Computed values

r²SCAN+DMFT at 600 K with no U on the anions, paramagnetic run on monoclinic Ti₁₀O₁₃ (C2/m) finished: lowest DMFT plasmon energy Ep (most conductive polarization or polarization average) = 3.45 eV